Within r2SCAN, Y<sub>2</sub>SeO<sub>6</sub> (I-42m, no. 121) is found to have a lattice parameter a of 4.033 angstrom, a c lattice constant of 14.94 angstrom, a density of 4.822 g/cc, a ⟨d<sub>NN</sub>⟩ of 1.919 angstrom, a d<sub>min</sub>(Y–first shell) of 2.267 angstrom and a longest Y bond length in the first coordination shell of 2.299 angstrom. Na<sub>4</sub>GaRh<sub>3</sub>S<sub>8</sub> (R-3m, no. 166) was studied in r2SCAN, where its EFG V<sub>zz</sub> (Ga) equals 2.78 ×10²¹ V/m², its asymmetry parameter η of the Ga EFG tensor equals 0.00, its absolute value of eQV_zz/h at the gallium nucleus equals 11.5 MHz, its highest pure quadrupole resonance frequency of gallium equals 5.74 MHz, its EFG V<sub>zz</sub> (Rh) equals 2.55 ×10²¹ V/m² and its asymmetry parameter η of the Rh EFG tensor equals 0.04. Within r²SCAN+U, Na2Ni3F8 (C2/m) is found to have a formation energy relative to the convex hull of 26 meV atom⁻¹ and a density of 3.80 g/cc. Within r2SCAN, CdGeO<sub>3</sub> ilmenite is found to have a bulk elastic modulus of 176 GPa.